Ga2AgMg6 [C2/m, monoclinic] by r2SCAN → C44 11.4 GPa, C55 12.1 GPa, C66 17.6 GPa, C15 11.3 GPa, C25 -10.6 GPa, C35 0.2 GPa
TaS3 [P2_1/m, monoclinic] by r2SCAN+rVV10 → C46 -0.2 GPa